1. MnPd2Pt9 [P4/mmm, tetragonal]: MACE-MPA-0 (machine-learned potential) heat of formation -0.15 eV atom⁻¹
2. Pd5AuSn4 [Immm]: PBEsol heat of formation -0.42 eV atom⁻¹